| formula | space group | system | theory | remark | result | experiment |
|---|---|---|---|---|---|---|
| FeCo2AlC | P4/mmm, #123 | - | r²SCAN | - | net magnetic moment μ 0.0 μB/atom | - |
| L10 VIr | P4/mmm | - | AM05 | - | lowest q = 0 optical phonon frequency ν_opt (minus sign if imaginary) 184.0 1/cm | - |
| BaIn2P2 | P2/m, #10 | - | r²SCAN+rVV10 | - | energy above the ground-state hull 0.0 meV per atom; cohesion energy 3.70 eV atom⁻¹; theoretical density 5.18 g/cm^3 | - |
| V in contact with amorphous HfSiO4 | - | - | r²SCAN with HSE06 band edges | a learned potential made the glass; doubtful | p-type Schottky barrier 4.618 eV | - |
| BeZnSn2As4 | I-42m, #121 | T = 600 K | r²SCAN | - | lattice component of thermal conductivity (κ_l) 8.9 W m⁻¹ K⁻¹; lattice thermal conductivity without isotope scattering 9.1 W m⁻¹ K⁻¹; lattice thermal conductivity at a crystallite size of 100 nm 4.5 W m⁻¹ K⁻¹; lattice component of thermal diffusivity 5.2 mm²/s; volumetric specific heat at constant volume 1.70 MJ/(m³ K); heat-capacity-weighted mean anharmonic linewidth relative to frequency (%) 1.5 | - |
| TaNb2S6H3 | Cm, #8 | same cell size and shape as TaNb2Se6H3 | LDA | - | theoretical energy gap 1.4 eV | - |
| gold | I4/mmm, #139 | - | r²SCAN | - | bare Drude plasma energy 9.24 eV; minimum unscreened plasma energy over polarizations 9.12 eV; interband absorption onset energy 1.83 eV; plasmonic quality factor −ε_1/ε_2 at 633 nm 2.3; solar-weighted absorptance of an optically thick sample 20 %; luminous transmittance T_lum for a 10 nm thin film 49 % | Au (Fm-3m): plasma energy = 9 eV |
| ThAu2P2 | P-3m1, #164 | - | r²SCAN | - | electron effective mass m_n* (density of states) 1.5 m0; effective density of states in the conduction band at 300 K 4.5e+19 cm^-3; energy distance from the lowest conduction band to the next 0.15 eV; hole effective mass m_p* 0.28 m0; m_dh* 0.65 m0; hole effective density of states (Nv) at 300 K 1.3e+19 cm^-3 | - |
| Pd6Cu5Ge | Cmmm | - | r²SCAN | - | real part of the dielectric constant at a wavelength of 633 nm -9.4; imaginary part of the dielectric function at 633 nm 18 | - |
| high-pressure clinoenstatite (magnesium metasilicate) | - | interstitial magnesium | r²SCAN with HSE06 band edges | further charges may be stable | emission FWHM at 300 K for hole capture in charge state 0 0.95 eV | - |
| Zn2(PO4)(OH) | P-1 | electrons | r²SCAN + SOC | - | S at carrier concentration 1e+18 cm⁻³ and T = 600 K -474 μV K⁻¹; S at carrier concentration 1e+19 cm⁻³ and T = 600 K -279 μV K⁻¹; S at carrier concentration 1e+20 cm⁻³ and T = 600 K -110 μV K⁻¹ | - |
| YMoB3 | P21/m | - | r²SCAN | - | imaginary part of the interband dielectric function at 0.5 eV 49; imaginary part of the interband dielectric function at 0.75 eV 39; imaginary part of the interband dielectric function at 1 eV 33; imaginary part of the interband dielectric function at 1.25 eV 26; imaginary part of the interband dielectric function at 1.5 eV 22; imaginary part of the interband dielectric function at 2 eV 18 | - |